hexagonal cesium cadmium bromide by r2SCAN+rVV10 → maximum Pockels coefficient r_max 0.00 pm/V, maximum n³r 0.00 pm/V, largest n³r divided by the dielectric constant along the field 0.00 pm/V